DFT results

Compound  Symmetry  Method  Remark  Total magnetic moment [μB per formula unit]
SrPdCu intermetallic  #74  r2SCAN meta-GGA  -  0.00
Nd<sub>2</sub>AlNO<sub>3</sub>  #107  HSE12s  other calculations of this phase find no net moment  6.00
LiAlAs<sub>2</sub>O<sub>7</sub>  #5  r2SCAN meta-GGA  -  0.00
MgSO4·H2O  C2/c  HSE06 hybrid DFT  -  0.00
yttrium copper gold antimonide (Y<sub>4</sub>Cu<sub>2</sub>AuSb<sub>8</sub>)  #115  r2SCAN+rVV10  -  0.00
Pt<sub>5</sub>Al<sub>3</sub> intermetallic  #55  r2SCAN meta-GGA  -  0.00
Sc3S4  I4/mmm  r2SCAN meta-GGA  -  0.00
sodium nickel oxide (NaNiO<sub>2</sub>)  #15  r2SCAN meta-GGA  the magnetic order is undecided  1.0